First-principles data

## Pd3In2Se2 (R-3m)
r2SCAN results
unit-cell volume (hexagonal axes): 416.6 Å³
number of atoms in the cell: 21
volume per atom: 19.84 Å³